formula & space group & theory & remark & result \\
\hline
Ag1 Cl2 Cu1 & R-3m & DFT (PBE) & - & conventional cell volume (hexagonal axes) 231.7 Å³; number of atoms in the cell 12 \\
Hf1 O2 & P3121 & DFT (PBE) & - & conventional cell volume (Z = 3) 225.7 Å³ \\
Fe1 Ni2 Pt1 & F-43m & DFT (PBEsol) & doubtful & conventional cell volume (16 atoms) 186.3 Å³; volume per atom 11.64 Å³ \\
Al1 In1 S6 Y2 & R3 & HSE06 hybrid DFT & - & conventional cell volume (hexagonal axes, 30 atoms) 665.4 Å³ \\
hexagonal U3O8 & - & SevenNet-0 (machine-learned potential) & - & conventional cell volume 168.6 Å³; number of atoms in the cell 11 \\
In1 K1 Sn1 Te4 & Immm & r²SCAN+rVV10 & - & conventional cell volume 463.4 Å³; number of atoms in the cell 14 \\
Cd8 Cu3 Hg6 La2 & R-3m & r2SCAN meta-GGA & - & conventional cell volume (hexagonal axes, Z = 3) 1207 Å³ \\
Si1 Ta1 & Fm-3m & MACE-MPA-0 (machine-learned potential) & - & conventional cell volume (Z = 4) 130.6 Å³ \\
C1 Cd1 Zr2 & P63/mmc & BEEF-vdW & - & conventional cell volume (Z = 2) 149.1 Å³ \\
As1 Ca1 Na1 O4 & I-4 & DFT (PBEsol) & - & conventional cell volume (14 atoms) 243.6 Å³ \\
O10 Sr4 Zr3 & Fmm2 & r2SCAN meta-GGA & - & conventional cell volume (Z = 4) 1005 Å³ \\
Fe1 K2 O4 Si1 & Pc & r²SCAN+U & - & conventional cell volume (16 atoms) 234.1 Å³ \\
Ni1 P1 Re1 & Pnma & r2SCAN meta-GGA & - & conventional cell volume (12 atoms) 142.8 Å³ \\
Bi2Te3-type In2Te3 & - & DFT-LDA & - & conventional cell volume (hexagonal axes, 15 atoms) 440.1 Å³ \\
Al2 As1 Sb1 & Pmn21 & PET-MAD-S 1.6 (machine-learned potential) & - & conventional cell volume 208.5 Å³; number of atoms in the cell 8 \\
Cl6 Cs1 Pb2 Rb1 & P4/mmm & PET-OMat-S (machine-learned potential) & - & conventional cell volume 374.5 Å³; number of formula units Z 1 \\